tetragonal silver bismuth tungstate (I-4) by WC -> conventional cell volume 321.9 Å³, number of atoms in the cell 24
orthorhombic gold(II) fluoride (Cmce) by r²SCAN+rVV10 -> unit cell volume 178.0 Å³, number of atoms in the cell 12, volume per atom 14.83 Å³
RbNa4AuP2 (R-3m) by HSE -> conventional cell volume (hexagonal axes) 625.0 Å³, number of formula units Z 3, volume per atom 26.04 Å³
Li2GaMoO4 (P2/c) by r²SCAN+U -> volume of the conventional unit cell 149.9 Å³, number of atoms in the cell 16